DFT results

## CuHfRh₂ (No. 123)
PET-OMat-S (machine-learned potential) results
bulk modulus: 185 GPa

## Be₂S₅Zn₃ (No. 160), at p = 2.5 GPa
HSE06 hybrid DFT results
calculated bandgap energy: 3.78 eV

## B20 ruthenium monosilicide, -1% uniaxial strain parallel to [110]
SOGGA11 results
lowest optical-branch frequency at the BZ center (negative for an imaginary mode): 164.9 cm^-1

## AsRuTa (No. 216), biaxial ε∥ = -1.5%, (111) plane
GW (G0W0 from r2SCAN) results
calculated minimum direct energy gap: 1.553 eV

## NiPd₈V₂ (No. 12)
r2SCAN meta-GGA results
resistivity–mean free path product along the worst axis: 18.1 ×10⁻¹⁶ Ω m²
degree of spin polarization of the current: -27 %

## AgCuHgS₄Sn (No. 82), biaxial ε∥ = +1.5%, (001) plane
PET-MAD-S 1.6 (machine-learned potential) results
lowest optical-branch frequency at the BZ center (negative for an imaginary mode): 36.58 cm^-1

## As₂OS₂ (No. 12)
MACE-MPA-0+D3(BJ) (machine-learned potential) results
formation enthalpy: -0.53 eV per atom

## Bi₂GeIn₂ (No. 12)
r2SCAN+rVV10 results
formation enthalpy: 0.13 eV per atom

## AuNiPt₄ (No. 123)
r2SCAN with spin–orbit coupling results
magnetocrystalline anisotropy K: -2.80 MJ/m³
MAE: -1.6 meV per magnetic atom
spin magnetisation: 0.25 T

## SrMn2(P2O7)2 (P-1), at 600 K
r2SCAN+U results
κ_lat: 1.8 W m-1 K-1
isotopically pure lattice thermal conductivity: 1.8 W m-1 K-1
lattice thermal conductivity of a polycrystal with 100 nm grains: 1.6 W m-1 K-1
lattice thermal diffusivity: 0.61 mm²/s
volumetric heat capacity at constant volume: 2.90 MJ/(m³ K)
anharmonic linewidth/frequency (heat-capacity-weighted, %): 5.0

## aluminium arsenide, interstitial silicon diffusion, q=+2
r2SCAN meta-GGA results
remark: At the highest saddle the closed shell isn't the lowest electronic state
E_mig for 3D diffusion: 1.45 eV

## Ag₂GeMgSe₄ (No. 82)
r2SCAN+rVV10 results
rate of change of the top mode's frequency with pressure: 9.3 cm-1/GPa
Gruneisen parameter of the highest phonon mode: 1.77
γ_min for phonon modes with ω ≥ 50 cm-1: -0.6
modulus of volume elasticity: 55 GPa

## Co₂SnU₂ (No. 127)
r2SCAN meta-GGA results
5s-projected electron count per Sn site in the occupied bands: 1.2
normalized first moment of the occupied Sn 5s projected density of states about EF: -7.96 eV
5p-projected electron count per Sn site in the occupied bands: 2.5
normalized first moment of the occupied Sn 5p projected density of states about EF: -3.06 eV

## CdZn2Te3 (Cc), Zn vacancy, site 4a at 0.0 0.25 0.5
HSE06 hybrid DFT results
charge-state transition level (0/2-) referenced to the VBM: 0.45 eV
charge-state transition level (0/2-) under the CBM: 1.56 eV

## cubic CuLaO₃
r2SCAN meta-GGA results
bulk modulus divided by modulus of rigidity: 1.77
vl: 6.81 km/s
speed of sound (transverse waves): 3.86 km/s
mean sound speed: 4.30 km/s
Debye temperature TD: 570 K
minimum lattice contribution to the thermal conductivity: 1.6 W m-1 K-1

## Ni10SnP3 (P-3m1)
r2SCAN meta-GGA results
ε2 at 3 eV excluding the intraband (Drude) term: 11
ε2 at 5 eV excluding the intraband (Drude) term: 7.2